Simulation summary

At the r2SCAN+rVV10 level, CsCl-type HfCo shows a volume of the unit cell of 31.46 Å³ and a number of atoms in the cell of 2.

At the r2SCAN level, Cd₄PbS₃Te₂ (No. 160) shows a unit cell volume (hexagonal axes, Z = 3) of 934.2 Å³.

According to PET-OMAD-S (machine-learned potential), In₃GaPAs₃ (No. 160) has a unit-cell volume (hexagonal axes) of 628.3 Å³ and a number of formula units Z of 3.

At the TPSS level, rock-salt ZrB (No. 225) shows a unit-cell volume of 117.4 Å³, a number of formula units Z of 4 and a volume per atom of 14.68 Å³.

According to r2SCAN, PdAu₃Zn (No. 2) has a cell volume of 162.5 Å³ and a number of atoms in the cell of 10.

At the PBE level, antiperovskite Fe₃RhN shows a volume of the unit cell of 56.95 Å³ and a number of formula units Z of 1.

According to PBEsol, ZnIn₂Se₄ (No. 42) has a unit cell volume of 741.7 Å³ and a number of formula units Z of 4.

At the r2SCAN level, LaGaGe (P3m1) shows a unit-cell volume of 71.22 Å³ and a number of atoms in the cell of 3.

According to optB88-vdW, CaIr₂SiP (No. 107) has a unit cell volume of 166.6 Å³ and a number of formula units Z of 2.

According to r2SCAN, Bi₇FeAl₈(BO₃)₁₆ (No. 5) has a unit cell volume (160 atoms) of 2178 Å³.

According to PET-MAD-S 1.6 (machine-learned potential), W2TiSiC4 (P3m1) has a unit cell volume of 97.41 Å³ and a number of atoms in the cell of 8.

At the r2SCANh level, BiTh₂ON (No. 131) shows a volume of the unit cell of 216.5 Å³ and a number of formula units Z of 2.

According to HISS, Cu₂SiTe₃ (No. 44) has a cell volume (Z = 2) of 312.5 Å³ and a volume per atom of 26.04 Å³.

According to r2SCAN, Pd₆Ge₂P (No. 189) has a volume of the conventional unit cell (9 atoms) of 132.1 Å³ and a volume per atom of 14.68 Å³.

At the HSE06 level, Mg2AgAlTe4 (I-42m) shows a cell volume V of 516.0 Å³, a number of atoms in the cell of 16 and a volume per atom of 32.25 Å³.

According to PET-OMAD-S (machine-learned potential), Te5Se (P1) has a unit cell volume of 181.0 Å³ and a number of formula units Z of 1.